Formula  Symmetry  Functional  Result
Ca3CoRhO6  C2/c  r²SCAN+U  E_hull 20 meV atom⁻¹; density 4.81 g/cm³
H9Na2Re  Pnma, no. 62  r2SCAN meta-GGA  E_hull 0.0 meV atom⁻¹; atomisation energy per atom 2.83 eV atom⁻¹; density 3.65 g/cm³; heat of formation with spin-orbit effects included -0.268 eV atom⁻¹